First-principles data

| Crystal | Symmetry | Functional | Result |
|---|---|---|---|
| CsFeOS | Ima2 | r2SCAN | largest atomic magnetic moment 3.29 μB; μ_0M_s 0.00 T; FM stabilisation energy against the most favourable competing order -540 meV per magnetic atom |
| MgGeAs2 (magnesium germanium diarsenide) | No. 122 | PBE | ΔEf -0.27 eV atom⁻¹ |
| LiBaP7 | Ama2 | r2SCAN | mass per unit volume 2.73 g cm⁻³; energy above the lowest-energy combination of other phases 39 meV/atom; E_coh per atom 3.55 eV atom⁻¹ |
| tungsten manganese boride WMn3B4 | No. 8 | PBE | largest atomic magnetic moment 1.61 μB; μ_0M_s 0.00 T; magnitude of the spin polarization at the Fermi level 0.0 %; FM stabilisation energy against the most favourable competing order -10 meV per magnetic atom |